Calculated properties

compound  symmetry  functional  quadrupole resonance frequency of ⁷Li [MHz]  quadrupole coupling of ⁷Li [MHz]
Li4BaN2  Pmmm  r²SCAN  0.395  0.790
Li4NH  P3m1, No. 156  r²SCAN  0.342  0.684